First-principles data

Calculations on RbK3TiS4 (space group R3m) with HSE06 yield a net magnetic moment μ of 0.00 μ_B/atom. With r²SCAN, we obtain for Cr2MnFeP4 (space group Cc) a net magnetic moment μ of 0.85 μ_B/atom.